Calculated properties

* K2Li4BiSb (potassium lithium bismuth antimonide) (space group Pmm2): r²SCAN+rVV10 quadrupole coupling size (Sb) 98.2 MHz, highest NQR line (Sb) 28.9 MHz
* YAlGa intermetallic (space group P-6m2): PET-OMat-S (machine-learned potential) bulk modulus 68 GPa
* Pb3SnS2Se2 (space group Cmmm): r2SCAN lowest optical phonon at the zone centre (negative if imaginary) -98.65 cm⁻¹
* BaSr4Pd2 intermetallic (space group Ima2): r2SCAN electrons per atom (filled shells, Ba 5p) 6.0, band centre from the Fermi level (filled shells, Ba 5p) -14.57 eV, electrons per atom (filled shells, Pd 4d) 9.7, band centre from the Fermi level (filled shells, Pd 4d) -2.79 eV
* Ru3Sn2S2 (space group R-3m): r2SCAN field gradient Vzz (Ru) -7.30 ×10²¹ V/m², field gradient's asymmetry (Ru) 0.20, quadrupole coupling size (Ru) 81.2 MHz, highest NQR line (Ru) 24.2 MHz, field gradient Vzz (S) -2.58 ×10²¹ V/m², field gradient's asymmetry (S) 0.00
* Ag5SiO4 (space group Pnnm): r2SCAN formation energy -1.0 eV per atom
* tetragonal ZrSiSe(001)/tetragonal Sr4As2O(001) interface: r²SCAN+rVV10 shortest distance across 3.13 Å, interface dipole 1.46 eV
* ScZr5Ru4 intermetallic (space group P4/mmm): r2SCAN site moments (Sc) 0.72 μB